MgCN2 [R-3m], p-type carriers
functional: HSE06 with spin–orbit coupling
peak thermoelectric power factor per relaxation time at 300 K: 15 ×10¹⁰ W/(m K² s)
peak thermoelectric power factor per relaxation time at 600 K: 43 ×10¹⁰ W/(m K² s)
peak thermoelectric power factor per relaxation time at 900 K: 71 ×10¹⁰ W/(m K² s)

AgRhGeS4 [Imma], p-type carriers
functional: r²SCAN with spin–orbit coupling
remark: The undoped crystal's own electrons and holes change the coefficient by 10 μV/K or more up to 10¹⁹ per cm³ at 900 K, and the second set's often at heavier doping and lower temperature too. Those values hang on the gap, and on giving electrons and holes the same relaxation time. r2SCAN usually makes a gap too narrow. HSE06 gives these bands a gap of 1.52 eV
peak thermoelectric power factor per relaxation time at 300 K: 13 ×10¹⁰ W/(m K² s)
peak thermoelectric power factor per relaxation time at 600 K: 37 ×10¹⁰ W/(m K² s)
peak thermoelectric power factor per relaxation time at 900 K: 52 ×10¹⁰ W/(m K² s)

hexagonal SrAl2O4 [P63], p-type carriers
functional: r²SCAN with spin–orbit coupling
peak thermoelectric power factor per relaxation time at 300 K: 4.7 ×10¹⁰ W/(m K² s)

LiLaO2 [P21/c], electrons
functional: HSE06 with spin–orbit coupling
peak thermoelectric power factor per relaxation time at 300 K: 8.9 ×10¹⁰ W/(m K² s)
peak thermoelectric power factor per relaxation time at 600 K: 24 ×10¹⁰ W/(m K² s)
peak thermoelectric power factor per relaxation time at 900 K: 38 ×10¹⁰ W/(m K² s)

Ga2Te3 [I41md], holes
functional: HSE06 with spin–orbit coupling
maximum PF/τ at 300 K with a Seebeck coefficient of at least 100 μV/K in magnitude: 2.5 ×10¹⁰ W/(m K² s)
maximum PF/τ at 600 K with a Seebeck coefficient of at least 100 μV/K in magnitude: 13 ×10¹⁰ W/(m K² s)

Na6Be8O11 [P-1], mobile electrons
functional: r²SCAN with spin–orbit coupling
peak thermoelectric power factor per relaxation time at 300 K: 3.2 ×10¹⁰ W/(m K² s)
peak thermoelectric power factor per relaxation time at 600 K: 8.6 ×10¹⁰ W/(m K² s)
peak thermoelectric power factor per relaxation time at 900 K: 15 ×10¹⁰ W/(m K² s)

6H-Ba4Ta2O9 [P63/m], mobile electrons
functional: r²SCAN with spin–orbit coupling
peak thermoelectric power factor per relaxation time at 300 K: 16 ×10¹⁰ W/(m K² s)
peak thermoelectric power factor per relaxation time at 600 K: 27 ×10¹⁰ W/(m K² s)
peak thermoelectric power factor per relaxation time at 900 K: 32 ×10¹⁰ W/(m K² s)

CsLiMoO4 [F-43m], p-type carriers
functional: HSE06 with spin–orbit coupling
peak thermoelectric power factor per relaxation time at 300 K: 32 ×10¹⁰ W/(m K² s)
peak thermoelectric power factor per relaxation time at 600 K: 44 ×10¹⁰ W/(m K² s)
peak thermoelectric power factor per relaxation time at 900 K: 46 ×10¹⁰ W/(m K² s)